With DFT (r2SCAN), we obtain for the strontium calcium rhodium arsenide Sr2CaRh4As3 in P-4m2 a states at the Fermi level of 0.40 per eV per atom.
With DFT (r2SCAN), we obtain for the calcium rhodium copper nitride Ca2RhCuN in P4/mmm a states at the Fermi level of 0.38 per eV per atom.
With DFT (r2SCAN), we obtain for the calcium platinum boride CaPt2B in P6_222 a states at the Fermi level of 0.41 per eV per atom.
Calculations on CaAuBi2 intermetallic in I4/mmm with r²SCAN+rVV10 yield a states at the Fermi level of 0.47 per eV per atom.
With DFT (r2SCAN), we obtain for the scandium titanium aluminum nitride Sc2TiAlN in P4/mmm a states at the Fermi level of 0.50 per eV per atom.
Calculations on Fe6AlSi in P4/mmm with DFT (r2SCAN) yield a states at the Fermi level of 0.62 per eV per atom.
With DFT (r2SCAN), we obtain for CaPt6B3 in Cm a states at the Fermi level of 0.29 per eV per atom.
Calculations on ZrCo2SiB in I4mm with DFT (r2SCAN) yield a states at the Fermi level of 0.49 per eV per atom.
Calculations on the nickel phosphide Ni5P4 in P6_3mc with DFT (r2SCAN) yield a states at the Fermi level of 0.32 per eV per atom.
With DFT (r2SCAN), we obtain for NbPtGa intermetallic in P-6m2 a states at the Fermi level of 0.55 per eV per atom.
With DFT (r2SCAN), we obtain for the iridium vanadium sulfide IrV2S4 in C2/m a states at the Fermi level of 0.27 per eV per atom.
With DFT (r2SCAN), we obtain for Au7Ga3 intermetallic in P6_3mc a states at the Fermi level of 0.29 per eV per atom.
With DFT (r2SCAN), we obtain for YbAg2 intermetallic in Imma a states at the Fermi level of 0.57 per eV per atom.
Calculations on Ti6NbGa5 intermetallic in Immm with DFT (r2SCAN) yield a states at the Fermi level of 0.66 per eV per atom.
Calculations on Sc4Bi3Sb in P2/c with r²SCAN+rVV10 yield a states at the Fermi level of 0.15 per eV per atom.
Calculations on Pd4Pt4Al intermetallic in I4/mmm with DFT (r2SCAN) yield a states at the Fermi level of 1.10 per eV per atom.